{"compound": "MnSnSb2O8", "space_group": "Cmmm", "system": "at 300 K", "method": "r2SCAN+U", "phonon thermal conductivity in the a direction inside one 100 nm grain [W/(m K)]": 14, "lattice thermal conductivity along the b axis within a single 100 nm grain [W/(m K)]": 9.5, "lattice thermal conductivity along the c axis within a single 100 nm grain [W/(m K)]": 17}